DFT results

According to r2SCAN+rVV10, cubic BiCs3Se3 (P213, No. 198) (at 300 K) has a cutoff frequency for 50% of the phonon heat transport of 13 1/cm and a cutoff frequency for 90% of the phonon heat transport of 54 1/cm.
At the r2SCAN+rVV10 level, AgInTe2 (P-4m2) (at 300 K) shows a cutoff frequency for 50% of the phonon heat transport of 24 1/cm and a cutoff frequency for 90% of the phonon heat transport of 71 1/cm.
At the r2SCAN level, SrSeO4 (Cmcm) (at 300 K) shows a cutoff frequency for 90% of the phonon heat transport of 131 1/cm.
At the r2SCAN+rVV10 level, orthorhombic Cd2HgTe2Se (Cmc21, No. 36) (at 300 K) shows a cutoff frequency for 50% of the phonon heat transport of 17 1/cm and a cutoff frequency for 90% of the phonon heat transport of 74 1/cm.
At the r2SCAN level, orthorhombic BiBaO2I (Cmcm, No. 63) (at 300 K) shows a cutoff frequency for 50% of the phonon heat transport of 42 1/cm and a cutoff frequency for 90% of the phonon heat transport of 300 1/cm.
According to r2SCAN+rVV10, orthorhombic FeBiBa2S5 (Pnma, No. 62) (at 600 K) has a cutoff frequency for 50% of the phonon heat transport of 29 1/cm and a cutoff frequency for 90% of the phonon heat transport of 73 1/cm.
According to r2SCAN, Rb2MnH5 (P4/mmm) (at 300 K) has a cutoff frequency for 50% of the phonon heat transport of 41 1/cm and a cutoff frequency for 90% of the phonon heat transport of 133 1/cm.
According to r2SCAN, monoclinic ZnNa2SiO4 (Pc, No. 7) (at 300 K) has a cutoff frequency for 50% of the phonon heat transport of 54 1/cm and a cutoff frequency for 90% of the phonon heat transport of 133 1/cm.